Calculated properties

compound & space group & method & result \\
\hline
orthorhombic platinum copper germanide (Pt₆Cu₅Ge) & No. 65 & r²SCAN & minimum platinum–copper bond distance d_min 2.57 Å; minimum platinum–germanium bond distance d_min 2.58 Å \\
BiAuO2 & P21/m & r²SCAN & minimum gold–oxygen bond distance d_min 2.02 Å; minimum bismuth–oxygen bond distance d_min 2.18 Å \\
tetragonal Ti₂AgZn intermetallic & No. 99 & r²SCAN & minimum silver–zinc bond distance d_min 2.72 Å; minimum titanium–zinc bond distance d_min 2.80 Å; Ti–Ti nearest-neighbor distance 2.82 Å \\
C6H10Cu2N20 & P21/c & r²SCAN+rVV10 & minimum carbon–hydrogen bond distance d_min 1.08 Å; N–N nearest-neighbor distance 1.14 Å; minimum carbon–nitrogen bond distance d_min 1.32 Å; minimum copper–nitrogen bond distance d_min 1.98 Å \\
cubic cesium rhodium hydride (Cs₃RhH₆) & No. 225 & r²SCAN & minimum rhodium–hydrogen bond distance d_min 1.67 Å; minimum cesium–hydrogen bond distance d_min 2.89 Å \\
Bi3CoO7 & Ama2 & r²SCAN+U & minimum cobalt–oxygen bond distance d_min 1.91 Å; minimum bismuth–oxygen bond distance d_min 2.06 Å \\
orthorhombic Y₂Ru₂Ga intermetallic & No. 71 & r²SCAN & Ru–Ru nearest-neighbor distance 2.52 Å; minimum ruthenium–gallium bond distance d_min 2.61 Å; minimum yttrium–ruthenium bond distance d_min 2.94 Å \\
C13H12Cl2N4OPb & P-1 & r²SCAN+rVV10 & minimum lead–nitrogen bond distance d_min 2.59 Å \\
La3InSi & Fmm2 & r²SCAN & minimum indium–silicon bond distance d_min 2.96 Å; In–In nearest-neighbor distance 3.01 Å; minimum lanthanum–silicon bond distance d_min 3.07 Å; minimum lanthanum–indium bond distance d_min 3.21 Å \\
orthorhombic W₃Cr₅ intermetallic & No. 38 & r²SCAN & Cr–Cr nearest-neighbor distance 2.59 Å; minimum tungsten–chromium bond distance d_min 2.59 Å \\
monoclinic potassium lanthanum osmium oxide (KLa₂OsO₆) & No. 14 & r²SCAN & minimum osmium–oxygen bond distance d_min 1.96 Å; minimum lanthanum–oxygen bond distance d_min 2.38 Å; minimum potassium–oxygen bond distance d_min 2.49 Å \\
monoclinic Sr₃Cu₃(PO₄)₄ & No. 15 & r²SCAN+U & minimum phosphorus–oxygen bond distance d_min 1.51 Å; minimum copper–oxygen bond distance d_min 1.91 Å; minimum strontium–oxygen bond distance d_min 2.47 Å \\
monoclinic scandium americium niobium oxide (ScAm₂NbO₆) & No. 14 & r²SCAN & minimum niobium–oxygen bond distance d_min 2.02 Å; minimum scandium–oxygen bond distance d_min 2.10 Å; minimum americium–oxygen bond distance d_min 2.45 Å \\
tetragonal HfTiZnIn intermetallic & No. 99 & r²SCAN & minimum titanium–zinc bond distance d_min 2.78 Å; minimum hafnium–zinc bond distance d_min 2.86 Å; In–In nearest-neighbor distance 2.99 Å \\
cubic MgTiNi₄ intermetallic & No. 216 & r²SCAN & Ni–Ni nearest-neighbor distance 2.35 Å; minimum magnesium–nickel bond distance d_min 2.77 Å; minimum titanium–nickel bond distance d_min 2.77 Å \\
Co4Ni2Rh3 & C2/m & r²SCAN & Co–Co nearest-neighbor distance 2.42 Å; minimum cobalt–nickel bond distance d_min 2.49 Å; minimum nickel–rhodium bond distance d_min 2.50 Å \\
hexagonal strontium magnesium hydride (Sr₃MgH₈) & No. 186 & r²SCAN & minimum magnesium–hydrogen bond distance d_min 2.04 Å; minimum strontium–hydrogen bond distance d_min 2.36 Å \\
tetragonal Zr₁₂AuAl₃ intermetallic & No. 123 & r²SCAN & minimum zirconium–aluminum bond distance d_min 3.06 Å; Zr–Zr nearest-neighbor distance 3.07 Å; minimum zirconium–gold bond distance d_min 3.09 Å \\
orthorhombic rubidium titanium phosphide (Rb₂TiP₂) & No. 72 & r²SCAN+rVV10 & minimum titanium–phosphorus bond distance d_min 2.39 Å; minimum rubidium–phosphorus bond distance d_min 3.41 Å \\
La2MoC2 & Pnma & r²SCAN & minimum molybdenum–carbon bond distance d_min 1.93 Å; minimum lanthanum–carbon bond distance d_min 2.68 Å \\
orthorhombic sodium mercury osmium oxide (NaHgOsO₄) & No. 63 & r²SCAN+rVV10 & minimum osmium–oxygen bond distance d_min 1.72 Å; minimum sodium–oxygen bond distance d_min 2.29 Å; minimum mercury–oxygen bond distance d_min 3.24 Å \\
orthorhombic Cs₂LiBi intermetallic & No. 63 & r²SCAN+rVV10 & minimum lithium–bismuth bond distance d_min 2.74 Å; Cs–Cs nearest-neighbor distance 3.93 Å \\
monoclinic KCaSbS₄ & No. 11 & r²SCAN+rVV10 & minimum antimony–sulfur bond distance d_min 2.31 Å; minimum calcium–sulfur bond distance d_min 2.88 Å; minimum potassium–sulfur bond distance d_min 3.12 Å \\
monoclinic manganese zirconium telluride (MnZrTe₄) & No. 10 & r²SCAN+rVV10 & minimum manganese–tellurium bond distance d_min 2.74 Å; minimum zirconium–tellurium bond distance d_min 2.87 Å \\